Crystal; Space group; System; Method; Remark; Electron effective mass [m_0]
C14H14Cl2N2O4Zn; #15; -; r2SCAN+rVV10; -; 1.50
α-NiMoO4; C2/m; -; r2SCAN+rVV10; -; 2.01
AmVSiO5; #2; -; r2SCAN+U; -; 12.00
Ca2ZnO3; #36; -; DFT (r2SCAN); -; 0.43
Al5GaN5As; P1; -; r2SCAN+D4+SOC; -; 0.27
Cd3HgS4; Amm2; +0.75% biaxial strain in the (010) plane; DFT-LDA; -; 0.10
Ba3CuPtO6; C2/c; -; DFT (r2SCAN); -; 13.00
CaTlSbI4Br2; #5; -; DFT (r2SCAN); doubtful; 1.30
Sr2CeNpP4; #10; -; r2SCAN+rVV10; -; 22.00
K2NaYCl6; P21/c; -; r2SCAN+rVV10; -; 14.00
LiCa3Si2N5; #15; -; DFT (r2SCAN); -; 1.00
La2ZrN2Se2; #139; -; DFT (r2SCAN); -; 0.35